{"formula": "Pd3Ta2S8", "sg": "Pbam", "case": "for T = 600 K", "xc": "r2SCAN", "κph ∥ a [W m-1 K-1]": 2.2, "κL,b [W m-1 K-1]": 1.6, "κ_lat (c axis) [W m-1 K-1]": 17}
{"formula": "Zr2HfS6", "sg": "C2/m", "case": "for T = 300 K", "xc": "r²SCAN+rVV10", "lattice contribution to the thermal conductivity [W m-1 K-1]": 7.8, "κ_lat without phonon-isotope scattering [W m-1 K-1]": 7.8, "lattice contribution to the thermal conductivity with 100 nm grains [W m-1 K-1]": 4.0, "lattice component of thermal diffusivity [mm²/s]": 4.7, "CV/V [MJ/(m³ K)]": 1.65, "heat-capacity-weighted anharmonic linewidth-to-frequency ratio in percent": 3.9}
{"formula": "PrSbO4", "sg": "P21/c", "case": "for T = 300 K", "xc": "r2SCAN", "κph ∥ a [W m-1 K-1]": 2.3, "κL,b [W m-1 K-1]": 4.1, "κ_lat (c axis) [W m-1 K-1]": 4.9}
{"formula": "Ba3NiRu2O9", "sg": "P63/mmc", "case": "at 600 K", "xc": "r²SCAN+U", "lattice contribution to the thermal conductivity [W m-1 K-1]": 2.0, "κ_lat without phonon-isotope scattering [W m-1 K-1]": 2.0, "lattice contribution to the thermal conductivity with 100 nm grains [W m-1 K-1]": 1.8, "lattice component of thermal diffusivity [mm²/s]": 0.70, "CV/V [MJ/(m³ K)]": 2.88, "heat-capacity-weighted anharmonic linewidth-to-frequency ratio in percent": 4.2}
{"formula": "Ga3CuAs2Se2", "sg": "P-4m2", "case": "for T = 300 K", "xc": "r2SCAN", "lattice contribution to the thermal conductivity [W m-1 K-1]": 11, "κ_lat without phonon-isotope scattering [W m-1 K-1]": 11, "lattice contribution to the thermal conductivity with 100 nm grains [W m-1 K-1]": 4.9, "lattice component of thermal diffusivity [mm²/s]": 6.1, "CV/V [MJ/(m³ K)]": 1.74, "heat-capacity-weighted anharmonic linewidth-to-frequency ratio in percent": 1.2}
{"formula": "Ba3OTe2", "sg": "Pnma", "case": "for T = 600 K", "xc": "r²SCAN+rVV10", "lattice contribution to the thermal conductivity [W m-1 K-1]": 0.65, "κ_lat without phonon-isotope scattering [W m-1 K-1]": 0.65, "lattice contribution to the thermal conductivity with 100 nm grains [W m-1 K-1]": 0.58, "lattice component of thermal diffusivity [mm²/s]": 0.57, "CV/V [MJ/(m³ K)]": 1.13, "heat-capacity-weighted anharmonic linewidth-to-frequency ratio in percent": 5.3}
{"formula": "InTi2N MAX phase", "case": "for T = 600 K", "xc": "r2SCAN", "remark": "metallic, and in good metals electrons carry most of the heat; by r2SCAN, their part is 22 W/(m K) at 300 K; the lattice part leaves out scattering by electrons, so may be too high", "lattice contribution to the thermal conductivity [W m-1 K-1]": 8.8, "κ_lat without phonon-isotope scattering [W m-1 K-1]": 9.0, "lattice contribution to the thermal conductivity with 100 nm grains [W m-1 K-1]": 6.5, "lattice component of thermal diffusivity [mm²/s]": 3.2, "CV/V [MJ/(m³ K)]": 2.75, "heat-capacity-weighted anharmonic linewidth-to-frequency ratio in percent": 1.8}
{"formula": "ScMnY2S6", "sg": "P21/c", "case": "for T = 300 K", "xc": "r2SCAN", "lattice contribution to the thermal conductivity [W m-1 K-1]": 2.0, "κ_lat without phonon-isotope scattering [W m-1 K-1]": 2.0, "lattice contribution to the thermal conductivity with 100 nm grains [W m-1 K-1]": 1.7, "lattice component of thermal diffusivity [mm²/s]": 1.1, "CV/V [MJ/(m³ K)]": 1.86, "heat-capacity-weighted anharmonic linewidth-to-frequency ratio in percent": 2.3}
{"formula": "lithium cobalt fluorosulfate (LiCo(SO4)F)", "sg": "P-1", "case": "for T = 300 K", "xc": "r²SCAN+U", "lattice contribution to the thermal conductivity [W m-1 K-1]": 3.3, "κ_lat without phonon-isotope scattering [W m-1 K-1]": 3.3, "lattice contribution to the thermal conductivity with 100 nm grains [W m-1 K-1]": 2.6, "lattice component of thermal diffusivity [mm²/s]": 1.3, "CV/V [MJ/(m³ K)]": 2.57, "heat-capacity-weighted anharmonic linewidth-to-frequency ratio in percent": 2.9}
{"formula": "ThLi2P2", "sg": "P-3m1", "case": "for T = 300 K", "xc": "r2SCAN", "lattice contribution to the thermal conductivity [W m-1 K-1]": 7.5, "κ_lat without phonon-isotope scattering [W m-1 K-1]": 7.5, "lattice contribution to the thermal conductivity with 100 nm grains [W m-1 K-1]": 4.1, "lattice component of thermal diffusivity [mm²/s]": 4.2, "CV/V [MJ/(m³ K)]": 1.76, "heat-capacity-weighted anharmonic linewidth-to-frequency ratio in percent": 1.7}
{"formula": "NaEuAsS4", "sg": "Ama2", "case": "at 300 K", "xc": "r2SCAN", "κph ∥ a [W m-1 K-1]": 0.54, "κL,b [W m-1 K-1]": 0.63, "κ_lat (c axis) [W m-1 K-1]": 0.56}
{"formula": "GaFeF6", "sg": "R-3", "case": "for T = 300 K", "xc": "r²SCAN+U", "κph ∥ a [W m-1 K-1]": 7.4, "κL,b [W m-1 K-1]": 7.4, "κ_lat (c axis) [W m-1 K-1]": 11}